r2SCAN+SOC run on InSeS (P21/c), holes in the valence band finished: Seebeck coefficient (1e+18 cm⁻³ doping, 900 K) = 736 μV/K, Seebeck coefficient (1e+19 cm⁻³ doping, 900 K) = 538 μV/K, Seebeck coefficient (1e+20 cm⁻³ doping, 900 K) = 342 μV/K, Seebeck coefficient (1e+21 cm⁻³ doping, 900 K) = 161 μV/K
r2SCAN meta-GGA run on IrSi64 (P-43m) finished: K = 97.9 GPa
r2SCAN+rVV10 run on tetragonal Ca2ZnN2(110)/monoclinic BiO2(001) stack finished: interface separation energy = 1.80 J m-2, shortest film–substrate distance = 2.14 Å, interfacial dipole energy = -1.79 eV
r2SCAN meta-GGA run on ordered Ga0.375Al0.625As0.5Sb0.5 (R3m) finished: lowest zone-center optical phonon frequency (negative if imaginary) = 28.20 cm⁻¹, lattice thermal conductivity at 300 K, averaged over x, y and z = 22.93 W/m-K, κph(300 K) perpendicular to the c axis = 26.47 W/m-K, lattice thermal conductivity in the c direction at 300 K = 15.84 W/m-K, average κL at 300 K (isotopically pure) = 23.32 W/m-K
MS2 run on tetragonal Mo5Si3 (I4/mcm) finished: a-axis length = 9.623 Å, cell parameter along the c axis = 4.882 Å; vs measured: a = 9.642, c = 4.905 Å (W5Si3 type)
r2SCAN meta-GGA run on AgMg2Nd (Fm-3m) finished: volume-normalised absorption cross-section of a small spherical particle in water over 400–700 nm = 21 μm²/μm³, volume-normalised absorption cross-section of a small spherical particle in water over 700–1350 nm = 7.2 μm²/μm³
r2SCAN+rVV10 run on GaAgSiSe4 (I-4) finished: volume per atom = 24.9 Å3/atom
r2SCAN with HSE06 band edges run on wurtzite aluminum nitride, Be substituting for Al, at the chemical potential limit most favorable to the defect (remark: further charges may be stable) finished: charge-state 0 formation energy (EF at the VB maximum) = 2.47 eV, charge-state -1 formation energy (EF at the VB maximum) = 3.75 eV